Q: What does r2SCAN give for Mn₃Fe (P4/mmm)?
A: The heat of formation is 0.05 eV atom⁻¹.

Task: estimate the r2SCAN result for FeCuSb₂ (P3̄m1).
Answer: heat of formation 0.09 eV atom⁻¹

Q: What does PBEsol give for KRbLi₂ZrTe₄ (P2)?
A: The heat of formation is -0.98 eV atom⁻¹.

Q: What does r2SCAN give for Ni2Bi3 (R-3c)?
A: The heat of formation is 0.03 eV atom⁻¹.